Calculated properties

Within r2SCAN, cubic double perovskite barium magnesium tungstate is found to have a calculated minimum direct band gap of 3.38 eV.